crystal	system	theory	pairing energy (Sb_Si^+ + v_Si^0 ⇌ (Sb_Si-v_Si)^+, positive if bound) [eV]	pairing energy (Sb_Si^+ + v_Si^- ⇌ (Sb_Si-v_Si)^0, positive if bound) [eV]
Si	v_Si–Sb_Si pair	r²SCAN	1.00	1.44